First-principles data

Formula & Symmetry & Case & Functional & Remark & Result \\
\hline
HfSc$_{2}$MgN$_{4}$ & P2/m, monoclinic & hole carriers & r2SCAN+SOC & The undoped crystal's own electrons and holes change the coefficient by 10 μV/K or more up to 10¹⁸ per cm³ at 300 K, up to 10²⁰ at 600 K and up to 10²⁰ at 900 K, and the second set's often at heavier doping and lower temperature too. Those values, of which some even have their sign reversed, hang on the gap, and on giving electrons and holes the same relaxation time. r2SCAN usually makes a gap too narrow. HSE06 gives these bands a gap of 0.72 eV & Seebeck coefficient at 900 K and a carrier concentration of 1e+18 cm⁻³ -83 μV K⁻¹; Seebeck coefficient at 900 K and a carrier concentration of 1e+19 cm⁻³ -53 μV K⁻¹; Seebeck coefficient at 900 K and a carrier concentration of 1e+20 cm⁻³ 175 μV K⁻¹; Seebeck coefficient at 900 K and a carrier concentration of 1e+21 cm⁻³ 129 μV K⁻¹ \\
Sc2ZrIn & P4/mmm & - & DFT-LDA & - & Debye temperature derived from elastic moduli 332.6 K \\
calcium dioxide (CaO$_{2}$) & Cmcm, orthorhombic & - & r2SCAN shifted to the HSE06 gap & - & direct absorption onset at α = 1 μm⁻¹ 5.18 eV; theoretical blueshift of the absorption onset from the bandgap 0.75 eV; direct absorption onset at α = 10 μm⁻¹ 7.47 eV; absorption coefficient at 589 nm from direct transitions 0.00 per μm; ideal solar cell efficiency for a 0.5 μm thick absorber with direct absorption only 0.0 % \\
alpha-pentatantalum trisilicide & - & - & r²SCAN & - & per-axis rms displacement of Ta atoms from equilibrium at 298 K 0.054 angstrom; per-axis rms displacement of Si atoms from equilibrium at 298 K 0.066 angstrom \\
Hg$_{2}$As$_{3}$Cl & C2/c, monoclinic & - & r2SCAN+rVV10 shifted to the HSE06 gap & - & theoretical blueshift of the absorption onset from the bandgap 0.41 eV; direct absorption onset at α = 10 μm⁻¹ 2.07 eV; absorption coefficient at 589 nm from direct transitions 12 per μm; ideal solar cell efficiency for a 0.5 μm thick absorber with direct absorption only 17.9 % \\
LiPdGa2 & Fm-3m & - & r²SCAN & - & L* value 78; CIE a* -1; CIE 1976 b* coordinate -6; C* 6 \\
ordered Sn$_{0.5}$Ge$_{0.5}$ & P$\bar{3}$m1, trigonal & pressure: 2 GPa & GGA-PBEsol & - & in-plane ρ$_{0}$ × λ (⊥ c) 31.07 10⁻¹⁶ Ω m²; c-axis resistivity–mean free path product 58.00 10⁻¹⁶ Ω m² \\
ScPd contact on ZnS(001) & - & - & r²SCAN & - & interface energy -1.00 J m-2 \\
C$_{9}$H$_{12}$O$_{3}$S & P2$_{1}$, monoclinic & - & r2SCAN+rVV10 & - & number of electrons in occupied 3p states per S atom 3.8; VBM-referenced center of mass of the occupied S 3p partial DOS -3.04 eV \\
VTi$_{3}$O$_{8}$ & C222, orthorhombic & - & GGA-PBEsol & - & E$_{f}$ -2.96 eV per atom \\
LiEu2Al(CN2)4 & C2/c & - & r2SCAN shifted to the HSE06 gap & - & theoretical blueshift of the absorption onset from the bandgap 0.04 eV; direct absorption onset at α = 10 μm⁻¹ 2.71 eV; absorption coefficient at 589 nm from direct transitions 0.00 per μm; ideal solar cell efficiency for a 0.5 μm thick absorber with direct absorption only 15.3 % \\
CuMg$_{4}$La(10$\bar{1}$0) surface & P$\bar{6}$2m, hexagonal & top layer Mg, then La & r²SCAN & - & E$_{vac}$ − E$_{F}$ 3.18 eV \\
Hf$_{6}$Sr$_{24}$O$_{35}$Se & P1, triclinic & - & r²SCAN & - & crystallographic density D$_{x}$ 5.97 g/cm3; energy relative to competing phases 101 meV/atom; cohesive energy of the solid 5.94 eV per atom \\
Rb2GeBr4 & I4/mmm & - & r2SCAN+rVV10 & - & E$_{f}$ -1.40 eV per atom \\
SnSr$_{2}$ & Pnma, orthorhombic & Sn 3d core electrons, reference: white tin, in space group 141 & r²SCAN & - & VBM-referenced binding energy (BE) 483.84 eV; core-level shift (CLS) -1.06 eV; initial-state contribution to the binding energy shift -1.39 eV; final-state screening contribution to the chemical shift 0.33 eV \\
α-quartz silicon(IV) oxide & - & complex formed by a hydrogen interstitial and an arsenic-on-silicon substitution & r²SCAN & As_Si–H_i(+2) is lower with its parts further apart & (0/2+) defect level above the top of the valence band 1.15 eV \\